DFT results

r2SCAN+rVV10 with HSE06 band edges run on YNi2(111) on top of SrCl2(111) (remark: this method failed a lab check: a barrier's change between two metals on one substrate) finished: n-type SBH = 1.51 eV, p-type SBH = 5.14 eV
r2SCAN+rVV10 with HSE06 band edges run on PtGe(001) on top of rhombohedral CuAlO2(01-12) (remark: this method failed a lab check: a barrier's change between two metals on one substrate) finished: n-type SBH = 1.81 eV, p-type SBH = 1.69 eV
r2SCAN+rVV10 with HSE06 band edges run on β-W(110) on top of c-BN(110) (remark: this method failed a lab check: a barrier's change between two metals on one substrate) finished: n-type SBH = 3.03 eV, p-type SBH = 2.76 eV
r2SCAN with HSE06 band edges run on FeB4/Si(111) (remark: this method failed its lab check) finished: n-type SBH = 0.50 eV, p-type SBH = 0.62 eV
r2SCAN+rVV10 with HSE06 band edges run on TiAl(110) on top of Nd2O2Te(102) (remark: this method failed a lab check: a barrier's change between two metals on one substrate; 4f levels left out) finished: n-type SBH = 0.715 eV, p-type SBH = 1.46 eV
r2SCAN+rVV10 with HSE06 band edges run on P63/m Nb3Te4(10-10) on Fm-3m NdN(100) (remark: this method failed a lab check: a barrier's change between two metals on one substrate; 4f levels left out) finished: n-type SBH = -0.445 eV, p-type SBH = 0.940 eV
r2SCAN+rVV10 with HSE06 band edges run on single-layer GaTe/Ag(100) interface (remark: this method failed a lab check: a barrier's change between two contacts, against spectra) finished: n-type SBH = 0.465 eV, p-type SBH = 1.66 eV
r2SCAN with hybrid band edges run on a-Nb2O5 deposited on InGaAs2 (remark: a learned potential made the glass; this method failed its lab check) finished: conduction-edge offset (Nb2O5 minus InGaAs2) = 1.499 eV, valence-edge offset (barrier for holes from InGaAs2 into Nb2O5) = 3.249 eV
r2SCAN+rVV10 with HSE06 band edges run on monolayer SnS on Pd(111) (remark: this method failed a lab check: a barrier's change between two contacts, against spectra) finished: n-type SBH = 0.964 eV, p-type SBH = 1.17 eV
r2SCAN+rVV10 with HSE06 band edges run on Al(111) on ZrO2(001) (baddeleyite structure) finished: n-type SBH = 0.87 eV; vs experimental value: Al on ZrO2: Schottky barrier for electrons 1.6 eV (film, internal photoemission)
r2SCAN+rVV10 with HSE06 band edges run on TiN(100) on top of HfSiO4(110) (remark: this method failed a lab check: a barrier's change between two metals on one substrate) finished: n-type SBH = 1.75 eV, p-type SBH = 5.54 eV
r2SCAN+rVV10 with HSE06 band edges run on NbB2(10-11) on top of InSb(110) (remark: this method failed a lab check: a barrier's change between two metals on one substrate) finished: n-type SBH = -0.284 eV, p-type SBH = 0.373 eV
r2SCAN+rVV10 with HSE06 band edges run on Pt5Se4(001) on top of MgF2(110) (remark: this method failed a lab check: a barrier's change between two metals on one substrate) finished: n-type SBH = 2.92 eV, p-type SBH = 6.72 eV
HSE06 run on interface of Pt(110) on β-Ga2O3(100) (remark: an idealized interface; the same calculation in r2SCAN failed its lab check on Si and Ge) finished: electron barrier height = 1.14 eV, φB,p = 3.05 eV
r2SCAN+rVV10 with HSE06 band edges run on single-layer PtTe2/Mo(110) interface (remark: this method failed a lab check: a barrier's change between two contacts, against spectra) finished: n-type SBH = 1.013 eV, p-type SBH = -0.362 eV
r2SCAN+rVV10 with HSE06 band edges run on BaMoO3(111) on top of Li2PdO2(011) (remark: this method failed a lab check: a barrier's change between two metals on one substrate) finished: n-type SBH = 1.12 eV, p-type SBH = 2.13 eV
r2SCAN with HSE06 band edges run on NiSi2/Si(110), with Sr segregation (remark: this method failed its lab check) finished: n-type SBH = 0.40 eV, p-type SBH = 0.72 eV
r2SCAN+rVV10 with HSE06 band edges run on Zn(0001) on top of cubic LaAlO3(110) (remark: this method failed a lab check: a barrier's change between two metals on one substrate) finished: n-type SBH = 0.89 eV, p-type SBH = 3.98 eV
r2SCAN run on Ru in place of Ni at the interface of NiSi(010) on Si(001), 1.69×10¹⁴ per cm² (remark: an idealized interface; this method failed its lab check) finished: electron barrier height = 0.59 eV, φB,p = 0.19 eV
r2SCAN+rVV10 with HSE06 band edges run on Er(10-11) on top of CaO(100) (remark: this method failed a lab check: a barrier's change between two metals on one substrate; 4f levels left out) finished: n-type SBH = 0.41 eV, p-type SBH = 4.90 eV
r2SCAN with HSE06 band edges run on VIr3 on SiGe(001) (remark: this method failed its lab check) finished: n-type SBH = 0.62 eV, p-type SBH = 0.41 eV
r2SCAN+rVV10 with HSE06 band edges run on Fm-3m Al(100) on Cmc21 Bi2GeO5(110) (remark: this method failed a lab check: a barrier's change between two metals on one substrate) finished: n-type SBH = 0.107 eV, p-type SBH = 3.43 eV
r2SCAN with HSE06 band edges run on Zn/InGaP2(110) (remark: this method failed a lab check: a barrier's change between two contacts on one III–V crystal; this method failed a lab check: a barrier's change between two nitrides or other such compounds on Si or Ge) finished: n-type SBH = 1.02 eV, p-type SBH = 0.71 eV
r2SCAN+rVV10 with HSE06 band edges run on Nb(100) on top of GeAsSe(001) (remark: this method failed a lab check: a barrier's change between two metals on one substrate) finished: n-type SBH = 1.16 eV, p-type SBH = 1.11 eV